First-principles data

Q: What does DFT-r2SCAN give for PtSi on Si(110), with segregated Sb?
A: The interfacial energy γ is 0.76 J/m².

Task: estimate the r2SCAN shifted to the HSE06 gap result for CaLa2PdO6 (P21/c, monoclinic).
Answer: refractive index (589 nm, 53° from c) 2.27, refractive index at 589 nm for light polarized at 18° to a 2.29 and refractive index along the b axis at 589 nm 2.30

Task: estimate the r2SCAN+rVV10 result for monoclinic Ni3Sn4(100) on orthorhombic Ta3N5(001) (remark: this method failed a lab check: work of separation).
Answer: W_sep 2.26 J/m²

Task: estimate the BLYP result for Mg2GeO4 (Fd-3m, cubic) (+3% uniaxial strain along [001]).
Answer: lowest zone-centre optic mode frequency (negative when imaginary) 178.9 cm^-1

Q: What does DFT-r2SCAN give for Pb7S2Se2Te3 (P-1)?
A: The E_form is -0.59 eV atom⁻¹.

Task: estimate the DFT-r2SCAN result for Cu2ZnAl (Pmm2, orthorhombic).
Answer: interband contribution to ε_2 at 0.5 eV 40, interband contribution to ε_2 at 0.75 eV 36, interband contribution to ε_2 at 1 eV 22, interband contribution to ε_2 at 1.25 eV 9.1, interband contribution to ε_2 at 1.5 eV 6.6 and interband contribution to ε_2 at 2 eV 14

Q: What does DFT-r2SCAN give for LaPt5Si3 (Cmcm, orthorhombic)?
A: The closest Pt–Si contact distance is 2.27 Å and the closest La–Pt contact distance is 3.36 Å.

Task: estimate the DFT-r2SCAN result for BaAu2F8 (I-4).
Answer: electron Fröhlich parameter α_e 14.4 and average energy of the polar longitudinal-optic modes 23 meV

Q: What does MACE-MPA-0 (machine-learned potential) give for Sc3S4 (I-43d, cubic)?
A: The bulk modulus B_0 is 84 GPa.

Q: What does r2SCAN+U give for Li2VBr2Cl2 (Cmmm, orthorhombic)?
A: The m_h* (∥ c) is 4.0 m_0, the m*_h,a is 31 m_0 and the hole effective mass along b is 42 m_0.

Q: What does r2SCAN with HSE06 band edges give for Na-site Mg (Mg(Na)) in Na4CdU3N8 (R-3m, rhombohedral) (site 3a at 0 0 0, in equilibrium with the phases into which the crystal would decompose) (remark: further charges may be stable)?
A: The E_form at the VBM (q = +1) is -0.84 eV and the E_form at the VBM (q = 0) is 1.07 eV.

Task: estimate the DFT-r2SCAN result for BeO (F-43m).
Answer: length of lattice vector a 3.801 Å, mass density 3.024 g/cm³, average nearest-neighbor distance 1.646 Å, distance from oxygen to the closest atom in its first coordination shell 1.646 Å and distance from oxygen to the furthest atom in its first coordination sphere 1.646 Å
As measured, BeO (P63mc) has a density of 3.03 g/cm³ (293 K).

Q: What does HSE06 with spin–orbit coupling give for free holes in Cs2Se3 (Cmc21, orthorhombic)?
A: The peak τ-scaled power factor σS²/τ at 300 K is 7.2 ×10¹⁰ W/(m K² s), the peak τ-scaled power factor σS²/τ at 600 K is 8.3 ×10¹⁰ W/(m K² s) and the peak τ-scaled power factor σS²/τ at 900 K is 7.4 ×10¹⁰ W/(m K² s).

Q: What does DFT-r2SCAN give for the Mössbauer signal from 99Ru nuclei in BaCa2LaRu (P4/mmm, tetragonal)?
A: The Ru IS vs. Ru metal is -0.23 mm/s, the electric quadrupole interaction parameter eQV_zz for ruthenium is 0.87 mm/s, the V_zz(Ru) is 11.2 ×10²¹ V/m² and the ruthenium electric field gradient (EFG) asymmetry parameter is 0.00.

Q: What does r2SCAN+rVV10 shifted to the HSE06 gap give for C8H14Cl2Cu2N4S2 (P21/c, monoclinic)?
A: The refractive index at 589 nm for light polarized at 19° to a is 1.90, the refractive index along the b axis at 589 nm is 1.92 and the refractive index (589 nm, 20° from c) is 2.29.

Q: What does r2SCAN with spin–orbit coupling give for free holes in Al10Si2O19 (Pm, monoclinic) (remark: The holes are so heavy that they may hop rather than move in bands, which the calculation assumes)?
A: The peak τ-scaled power factor σS²/τ at 300 K is 3.0 ×10¹⁰ W/(m K² s), the peak τ-scaled power factor σS²/τ at 600 K is 4.2 ×10¹⁰ W/(m K² s) and the peak τ-scaled power factor σS²/τ at 900 K is 4.8 ×10¹⁰ W/(m K² s).

Task: estimate the DFT-HSE06 result for C on O's site next to Zr on Al's site in α-Al2O3 (R-3c) (remark: C_O–Zr_Al(+7) has rearranged away from the named sites; C_O–Zr_Al(+7) may not be converged; C_O–Zr_Al(+5) may not be converged; the host may rearrange around C_O–Zr_Al(+5); the host may rearrange around C_O–Zr_Al(+7)).
Answer: charge-state transition level (7+/5+) referenced to the VBM 0.42 eV and charge-state transition level (7+/5+) under the CBM 7.68 eV

Q: What does r2SCAN with spin–orbit coupling give for electrons in Cs2MgFe(CN)6 (Fm-3m)?
A: The thermoelectric power at 900 K and a carrier density of 1e+18 cm⁻³ is -868 μV K⁻¹, the thermoelectric power at 900 K and a carrier density of 1e+19 cm⁻³ is -670 μV K⁻¹, the thermoelectric power at 900 K and a carrier density of 1e+20 cm⁻³ is -472 μV K⁻¹ and the thermoelectric power at 900 K and a carrier density of 1e+21 cm⁻³ is -276 μV K⁻¹.

Task: estimate the r2SCAN+rVV10 result for RbInS2 (I4/mcm).
Answer: shear modulus G 17.4 GPa, E 43.6 GPa, Poisson ratio 0.25, mass density 4.10 g/cm³, bulk modulus 27.9 GPa and universal anisotropy index (5G_V/G_R + K_V/K_R − 6) 1.2

Task: estimate the DFT-HSE06 result for Na2CaMnAl2(PO4)2(OH)2F4 (P-1, triclinic).
Answer: theoretical E_g 6.05 eV

Q: What does r2SCAN+rVV10 give for Sr2GeAsP (P21/m)?
A: The spectral position of the reflectivity minimum is 470 nm and the dip reflectance is 30 %.

Q: What does DFT-r2SCAN give for AgAl5 (P-3m1, trigonal)?
A: The interband contribution to ε_2 at 0.5 eV is 171, the interband contribution to ε_2 at 0.75 eV is 126, the interband contribution to ε_2 at 1 eV is 90, the interband contribution to ε_2 at 1.25 eV is 55, the interband contribution to ε_2 at 1.5 eV is 37 and the interband contribution to ε_2 at 2 eV is 32.

Q: What does r2SCAN+rVV10 give for TaHS (P-3m1)?
A: The theoretical electronic band gap E_g with SOC included is 0.00 eV.

Q: What does DFT-r2SCAN give for V4WPt5 (P4/mmm, tetragonal) (remark: metallic, and in good metals electrons carry most of the heat)?
A: The B/G ratio is 1.62, the compressional wave velocity is 5.09 km/s, the sound velocity v_T (shear mode) is 2.96 km/s, the average sound velocity is 3.28 km/s, the θ_D is 401 K and the minimal lattice thermal conductivity (k_min) is 1.0 W m-1 K-1.